Calculated properties

Crystal; Symmetry; System; measured; Theory; Remark; Result
BaPd2InSi; P4/nmm, tetragonal; -; -; r²SCAN; -; "unscreened free-electron (Drude) plasma energy 4.28 eV; minimum principal-axis bare plasma energy ħω_p,min 3.46 eV; position of the lowest plasmon resonance 11.97 eV; localised surface plasmon Q factor (−ε1/ε2) for 633 nm light 0.52; absorptance averaged over the solar spectrum in the opaque limit 35 %; daylight transmittance of a 10 nm film 40 %"
BaCu2SnSeS3; P1; -; -; r²SCAN+rVV10 and r²SCAN; signs depend on the cell's orientation; "piezoelectric stress constant (e11) 0.18 C m⁻²; piezoelectric stress constant (e12) 0.10 C m⁻²; piezoelectric stress constant (e13) -0.11 C m⁻²; piezoelectric stress constant (e14) 0.03 C m⁻²; piezoelectric stress constant (e15) -0.03 C m⁻²; piezoelectric stress constant (e16) 0.16 C m⁻²"
Gd2Tl; P63/mmc; -; -; r²SCAN; -; magnetic moment 0.00 μB per atom
Pt(100)/La2O2Se(01-11) interface; -; -; -; r²SCAN+rVV10; this method failed a lab check: work of separation; interfacial work of separation 1.79 J m⁻²
SrCaNiZn; R3m, rhombohedral; -; -; r²SCAN+rVV10; -; "quadrupole asymmetry parameter for nickel 0.00; absolute value of the nuclear quadrupole coupling constant of nickel 8.60 MHz; max. NQR freq. (Ni) 4.30 MHz; EFG Vzz (Zn) 6.43 ×10²¹ V/m²; quadrupole asymmetry parameter for zinc 0.00; absolute value of the nuclear quadrupole coupling constant of zinc 19.0 MHz"
BaYAgSeS2; Cmcm; -; -; r²SCAN+rVV10; -; "DOS-weighted average of E − E_VBM over occupied Se 4p states -2.47 eV; number of electrons in occupied 3p states per S atom 5.0; DOS-weighted average of E − E_VBM over occupied S 3p states -2.17 eV"
Ni3PdZn4; R-3m; -; -; r²SCAN; -; "absorption cross section per particle volume (C_abs/V) for a small sphere immersed in water, 400 to 700 nm 24 μm²/μm³; absorption cross section per particle volume (C_abs/V) for a small sphere immersed in water, 700 to 1350 nm 6.1 μm²/μm³"
Sr3SbBO3; P63/mmc, hexagonal; electrons in the conduction band; -; r²SCAN+SOC; -; "thermopower at 900 K for a doping level of 1e+18 cm⁻³ -740 uV/K; thermopower at 900 K for a doping level of 1e+19 cm⁻³ -542 uV/K; thermopower at 900 K for a doping level of 1e+20 cm⁻³ -346 uV/K; thermopower at 900 K for a doping level of 1e+21 cm⁻³ -163 uV/K"
ThCu4Al8; I4/mmm, tetragonal; -; -; r²SCAN; -; "average Bader volume of Th 23.1 Å³; average Bader volume of Cu 17.5 Å³; average Bader volume of Al 13.4 Å³"
HT-TiPtGe; -; -; -; SCAN+rVV10; doubtful: it includes the strain energy of another functional's geometry; enthalpy of formation -1.02 eV per atom
ScCoIrSn; F-43m, cubic; -; -; r²SCAN; -; B0 161 GPa
antiperovskite Sc3InN; Pm-3m, cubic; -3% strain along [111], no Poisson relaxation; -; r²SCAN+D3(BJ); -; "DOS within ~0.2 eV of EF 0.446 states/eV per atom; strain energy per atom 12.50 meV/atom; uniaxial stress (tension positive) -7.892 GPa"
Rb2K2ZnBi2; R-3m, rhombohedral; -; -; r²SCAN+rVV10; -; enthalpy of formation -0.46 eV per atom
γ-Ni2SiO4; -; -; formation enthalpy -328 kcal/mol (spinel, 298 K); r²SCAN; -; enthalpy of formation -1.96 eV per atom
LaHBrF; R-3m, rhombohedral; -; -; r²SCAN+rVV10; -; "absolute value of the nuclear quadrupole coupling constant of hydrogen 0.029 MHz; max. NQR freq. (H) 0.022 MHz; EFG Vzz (Br) -0.60 ×10²¹ V/m²; quadrupole asymmetry parameter for bromine 0.00; absolute value of the nuclear quadrupole coupling constant of bromine 4.44 MHz; max. NQR freq. (Br) 2.22 MHz"
HfTiWC2; R3m, rhombohedral; -; -; GGA-PBEsol; -; wavenumber of the lowest-lying optical phonon at the Brillouin zone centre (negative if imaginary) 96.39 cm^-1
CGe5; P3m1, trigonal; -; -; PET-OMat-S (machine-learned potential); -; enthalpy of formation 0.42 eV per atom
Ca3Fe4Mo6O24; P-1; -; -; r²SCAN+U; -; "average Bader volume of Ca 12.9 Å³; average Bader volume of Fe 9.9 Å³; average Bader volume of Mo 11.1 Å³; average Bader volume of O 16.2 Å³"
Hf2Mn3Ir; R-3m, rhombohedral; -; -; r²SCAN; -; enthalpy of formation -0.49 eV per atom
YZr9O20; P1, triclinic; -; -; r²SCAN; -; enthalpy of formation -3.63 eV per atom
Sm3InN; Pm-3m, cubic; -; -; r²SCAN; -; "optical dielectric constant (real part, 633 nm) 5.5; dielectric loss factor ε″ at 633 nm wavelength 35"
Mg4SiS6; Cc, monoclinic; -; -; r²SCAN shifted to the HSE06 gap; -; "principal refractive index at 589 nm (axis inclined 28° to c) 2.14; b-axis refractive index at 589 nm 2.15; refractive index n at 49° from [100] (λ = 589 nm) 2.15"
Ca3InN3; Cmcm, orthorhombic; -; -; HSE06; -; "computed smallest direct band-gap energy Eg,dir 0.94 eV; computed band-gap energy (incl. SOC) 0.94 eV"
Th2N2Te; I4/mmm, tetragonal; for T = 600 K; -; r²SCAN; -; "frequency at which the normalised accumulated lattice thermal conductivity reaches 50% 78 cm^-1; frequency at which the normalised accumulated lattice thermal conductivity reaches 90% 430 cm^-1"
Co2Al2Ge; P-3m1; -; -; LDA; -; computed band gap 0.00 eV
CuAg2Zn5; I4/mmm, tetragonal; -; -; r²SCAN; -; "absorption cross section per particle volume (C_abs/V) for a small sphere immersed in water, 400 to 700 nm 14 μm²/μm³; absorption cross section per particle volume (C_abs/V) for a small sphere immersed in water, 700 to 1350 nm 2.8 μm²/μm³"
Na2ZnS2; P21/c, monoclinic; -; -; r²SCAN; -; enthalpy of formation -1.18 eV per atom
Cs3LiTi7O16; P1, triclinic; Ba_Cs, 1a (0.69, 0.32, 1.02); -; DD-RSH-CAM; further charges may be stable; trap level Et − Ev (+/0) 4.51 eV
YSc2S3; P-3m1, trigonal; -; -; RPA@r²SCAN; -; enthalpy of formation -2.17 eV per atom
amorphous 50SrO·42SiO2·8MgO; -; -; -; r²SCAN; a learned potential made the glass; formation energy per atom (ΔEf) -3.155 eV per atom
P4/nmm SnO(001) on Fm-3m PbSe(100); -; -; -; r²SCAN+rVV10 with HSE06 band edges; -; Ev(film) - Ev(substrate) 0.0286 eV
Y3Nb2Al9; Immm, orthorhombic; -; -; r²SCAN; -; "absorption cross section per particle volume (C_abs/V) for a small sphere immersed in water, 400 to 700 nm 14 μm²/μm³; absorption cross section per particle volume (C_abs/V) for a small sphere immersed in water, 700 to 1350 nm 4.9 μm²/μm³"